r2SCAN+rVV10 run on SiC (110) (F4̄3m)/tetragonal PbTiO₃ (100) finished: interface separation energy = 2.40 J m⁻², minimum interfacial distance = 1.66 Å, interfacial dipole energy = 1.91 eV
r2SCAN+rVV10 run on C40 NbGe₂ (0001)/hexagonal La (0001) finished: interface separation energy = 2.70 J m⁻², minimum interfacial distance = 2.76 Å, work function of NbGe₂ minus that of La = 0.954 eV
r2SCAN+rVV10 run on I-4 ZnGa2Se4(100) on R-3m Ba3P2O8(01-15) finished: interface separation energy = 0.285 J m⁻², minimum interfacial distance = 3.02 Å, interfacial dipole energy = -0.336 eV
r2SCAN+rVV10 run on MoSi2-type OsAl₂ (101)/cubic HfO₂ (111) finished: interface separation energy = 1.45 J m⁻², minimum interfacial distance = 1.80 Å, interfacial dipole energy = 1.40 eV
r2SCAN+rVV10 run on cubic Cs₂SnCl₆ (100)/orthorhombic GeAsSe (001) finished: interface separation energy = 0.16 J m⁻², minimum interfacial distance = 3.47 Å, interfacial dipole energy = -0.38 eV
r2SCAN+rVV10 run on cubic AlP (110)/tetragonal Si₃Ge (112) [diamond structure (110)] finished: interface separation work (W_sep) = 2.64 J m⁻², minimum distance across the interface = 2.29 Å, dipole at the interface = -0.35 eV
r2SCAN+rVV10 run on tetragonal NbPd₃ (112)/orthorhombic InGaN₂ (010) [wurtzite (10-10)] (remark: this method failed a lab check: work of separation) finished: interface separation energy = 3.25 J m⁻²
r2SCAN+rVV10 run on V (110) coating on TiAl-terminated Ti₃AlC (001) finished: work of interfacial separation per unit area = 3.59 J m⁻², W_adh (upper limit 2 × metal surface energy) = 3.59 J m⁻², contact angle θ = 76.9 deg, interfacial separation = 2.17 Å
r2SCAN+rVV10 run on orthorhombic Au₂O₃ (110)/cubic C (100) finished: interface separation energy = 3.78 J m⁻², minimum interfacial distance = 1.31 Å, interfacial dipole energy = 1.87 eV
r2SCAN+rVV10 run on cubic MgSe (100)/cubic Li₂Te (111) finished: interface separation energy = 0.490 J m⁻², minimum interfacial distance = 2.54 Å, interfacial dipole energy = 0.316 eV
r2SCAN+rVV10 run on Fe (110) coating on baddeleyite-structured HfO₂ (111) (remark: this method failed a lab check: a work of adhesion's change between two substrates) finished: work of interfacial separation per unit area = 1.70 J m⁻², W_adh (upper limit 2 × metal surface energy) = 1.70 J m⁻², contact angle θ = 114 deg
r2SCAN+rVV10 run on trigonal TiS₂ (0001)/cubic BaF₂ (111) finished: interface separation energy = 0.269 J m⁻², minimum interfacial distance = 2.85 Å, interfacial dipole energy = 0.0612 eV